Computed values

Calculations on YIr2Zn in R3m with DFT (r2SCAN) yield a lowest zone-centre optic mode frequency (negative when imaginary) of 87.17 cm⁻¹.
Calculations on Ba2Bi2O5 in Pnnm with r2SCAN+U yield a net magnetic moment μ of 0.0 μB/atom.
Calculations on CaGaGe in P63/mmc with r2SCAN + SOC (remark: The undoped crystal's own electrons and holes change the coefficient by 10 μV/K or more up to 10²¹ per cm³ at 300 K, up to 10²¹ at 600 K and up to 10²¹ at 900 K, and the second set's often at heavier doping and lower temperature too. Those values, of which some even have their sign reversed, hang on the overlap, and on giving electrons and holes the same relaxation time. r2SCAN can close a real gap. HSE06 gives these bands no gap) yield a thermopower S (undoped, T = 600 K) of -34 μV/K and a thermopower S (undoped, T = 900 K) of -43 μV/K.
With hybrid DFT (HSE06), we obtain for DyPaN2Se in I4mm (remark: 4f levels left out) a calculated band gap E_g of 2.6 eV.
Calculations on Nb(V) in magnesium orthovanadate in Cmce (1 in every 4 substituted) with GW (G0W0 from r2SCAN) yield a calculated width of the largest electronic gap close to E_F of 6.074 eV and a calculated E_LUMO − E_HOMO of 6.074 eV. When undoped Mg3V2O8 (Cmce) is measured, the optical gap is 3.85 eV (fundamental absorption boundary, optical absorption).
Calculations on the (100) surface plane of SrCaIn4Sb2As2 in P21/m with r2SCAN+rVV10 yield an electron work function of 3.7 eV.
With r2SCAN+rVV10 with HSE06 band edges, we obtain for F on Se's site in AgBi2Se3Cl in P21/m (site 2e at 0.69 0.25 0.59, in the growth that favours it most) an E_form at the VBM (q = +1) of -0.09 eV, an E_form at the VBM (q = 0) of 1.01 eV and an E_form at the VBM (q = -1) of 2.52 eV.
Calculations on defect chalcopyrite zinc indium selenide with G0W0 from r2SCAN, before the exciton yield a calculated G0W0 band gap without excitonic effects of 2.21 eV.
Calculations on CaZnAsF in P4/nmm with HSE06 + SOC yield an intrinsic thermopower at 900 K with a scattering rate proportional to the density of states of -836 μV/K.
With r2SCAN+rVV10, we obtain for InSiSb in P-3m1 a calculated band gap E_g of 0.0 eV.
With r2SCAN+rVV10 with HSE06 band edges, we obtain for v(S) in Cu2Al2Te3S in C2 a number of unpaired electrons (q = 0) of 0.00, a number of unpaired electrons (q = -1) of 1 and a number of unpaired electrons (q = -2) of 0.00.
With DFT (r2SCAN), we obtain for CdGeAsP in I212121 a shortest Ge–P bond length of 2.35 angstrom, a shortest Ge–As bond length of 2.43 angstrom and a shortest Cd–P bond length of 2.58 angstrom.
With DFT (r2SCAN), we obtain for Ag5Zn6Ga in Immm a V_zz(Ga) of -1.73 ×10²¹ V/m², a Ga quadrupolar asymmetry parameter η_Q of 0.67, a magnitude of the Ga quadrupole coupling constant of 7.17 MHz and a highest Ga NQR frequency of 3.84 MHz.
With r2SCAN+rVV10, we obtain for C13H12BF2N3 in P-1 an energy above hull (E_hull) of 213 meV atom⁻¹, an atomisation energy per atom of 5.15 eV atom⁻¹ and a mass density of 1.52 g/cm^3.
Calculations on TaRu6Ga5 in Cmmm with DFT (r2SCAN) yield a calculated band gap E_g of 0.0 eV.
With DFT (r2SCAN), we obtain for Cu5AuGe2 in I4/mmm an unscreened Drude ħω_p of 7.81 eV, a lowest volume plasmon energy E_p of 16.10 eV, a plasmonic figure of merit −ε′/ε″ at 633 nm of 2.3, a solar absorptance at zero transmittance of 24 %, a visible light transmittance of a 10 nm film of 44 % and a width of the energy range where the principal components of Re ε differ in sign of 0.00 eV.
Calculations on BeCd3S2Se2 in R3m (biaxially strained by -0.5% in the (10-10) plane) with DFT (PBEsol) yield an average volume per atom of 23 A^3/atom.
With r2SCAN+U+rVV10, we obtain for KMnCrCl5 in C2/c an energy above hull (E_hull) of 50 meV atom⁻¹ and a mass density of 2.60 g/cm^3.
With DFT (r2SCAN), we obtain for ScGaAl2N4 in R3m (+2.25% biaxial strain in the (0001) plane) a strain energy of 14.12 meV atom⁻¹ and a direction-averaged in-plane stress σ_ip (positive for tension) of 8.509 GPa.
Calculations on ZrWMo2S8 in P-6m2 with GFN1-xTB (tight binding) (remark: doubtful: it relaxed to a cell whose proportions differ from the given one's by over 8%) yield a Voigt–Reuss–Hill shear modulus of 23.79 GPa, a VRH Young's modulus of 62.59 GPa, a C11 of 150.1 GPa, a C12 of 51.79 GPa and a C13 of 15.28 GPa.
Calculations on Ta6NbAl in Cmmm with DFT (r2SCAN) yield a maximum ρλ over the transport axes of 17.4 ×10⁻¹⁶ Ω m².
Calculations on mobile holes (h⁺) in Mg3CdTe4 in P-4m2 with HSE06 + SOC yield a (PF/τ)_max (300 K) of 6.9 ×10¹⁰ W/(m K² s), a (PF/τ)_max (600 K) of 16 ×10¹⁰ W/(m K² s) and a (PF/τ)_max (900 K) of 28 ×10¹⁰ W/(m K² s).
Calculations on Mg5Rh in C2/m with DFT (r2SCAN) yield a reflectivity for light of wavelength 450 nm of 69 %, a reflectivity for light of wavelength 550 nm of 65 %, a reflectivity for light of wavelength 633 nm of 63 % and a reflectivity for light of wavelength 650 nm of 63 %.
Calculations on Sr(i) in Sr4Se3S in P4/mmm (Δμ at the growth limit of lowest defect ΔH_f) with r2SCAN+rVV10 with HSE06 band edges (remark: further charges may be stable) yield an E_form at the VBM (q = +2) of -1.24 eV.
Calculations on VRhGe in P4/nmm with DFT (r2SCAN) yield an average volume of vanadium atoms by Bader partitioning of 10.7 Å^3, an average volume of rhodium atoms by Bader partitioning of 17.2 Å^3 and an average volume of germanium atoms by Bader partitioning of 14.6 Å^3.
Calculations on the (10-11) surface of Ta2V3Si in P63/mmc with DFT (r2SCAN) yield a surface energy γ of 2.8 J/m^2.
With r2SCAN+rVV10, we obtain for Rb2USe3 in C2/m a highest spin moment in any atom-centred sphere of 2.08 Bohr magnetons.
Calculations on Ba4BiSbO8 in Cmmm with DFT (r2SCAN) yield a DOS effective mass m_d* of the conduction band of 0.59 m_e, a conduction-band effective DOS at 300 K of 1.1e+19 per cm³, an energy of the next conduction band above the lowest one of 1.15 eV, a valence-band hole effective mass of 1.1 m_e, a hole DOS mass m_dh of 2.4 m_e and a valence-band effective DOS at 300 K of 9.3e+19 per cm³.
Calculations on BaZn3ScGaO7 in P63mc with r2SCAN shifted to the HSE06 gap yield a direct absorption edge (α = 1 μm⁻¹) of 4.18 eV, a calculated onset energy in excess of the band gap E_g of 0.02 eV, a direct absorption edge (α = 10 μm⁻¹) of 5.24 eV, a 589 nm absorption coefficient due to k-conserving transitions of 0.00 per μm and a theoretical maximum power conversion efficiency of a 0.5 μm thick solar cell from direct absorption of 0.0 %.
With DFT (r2SCAN), we obtain for CuIn2SeS3 in P1 an elastic tensor component C44 of 18.9 GPa, an elastic tensor component C55 of 20.2 GPa, an elastic tensor component C66 of 21.6 GPa, an elastic tensor component C14 of 0.3 GPa, an elastic tensor component C15 of 0.6 GPa and an elastic tensor component C16 of 2.7 GPa.
With r2SCAN+rVV10 and r2SCAN, we obtain for As2TeSe2 in C2/m a dimensionless Fröhlich coupling strength for electrons of 0.603, an E_b (electron polaron) of 10 meV and an effective LO phonon energy ħω_LO of 17 meV.
Calculations on K3Pb2PaS6 in C2/m (absolute temperature 300 K) with r2SCAN+rVV10 yield a size of cubic forces relative to harmonic forces in per cent for classical thermal motion of 21, a percentage of the inverse lifetime of heat-carrying phonons due to four-phonon collisions of 9 and a coherence contribution to lattice thermal conductivity in percent of 16.